Simulation summary

1. NaNd2RuO6 (P21/c, No. 14): r2SCAN electron density of states mass 4.7 m_e, effective density of conduction states at 300 K 2.5e+20 per cm³, distance to the next conduction band of its spin 0.08 eV, hole mass 5.5 m_e, hole density of states mass 5.5 m_e, effective density of valence states at 300 K 3.2e+20 per cm³
2. CsNb2O6 (Fd-3m, No. 227): r2SCAN shear modulus 61 GPa, Young's modulus 154 GPa
3. rhombohedral Al4C3, -1.2% uniaxial strain along [11-20]: PBEsol lowest optical phonon at the zone centre (negative if imaginary) 166.2 cm⁻¹, mean lattice thermal conductivity at 300 K 26.28 W/(m K), lattice thermal conductivity across the c axis at 300 K 27.49 W/(m K), lattice thermal conductivity along the c axis at 300 K 23.87 W/(m K), mean lattice thermal conductivity at 300 K with a single isotope of each element 26.33 W/(m K)
4. Nb2Mn3Si (P63/mmc, No. 194): r2SCAN volume 13.7 Å³ per atom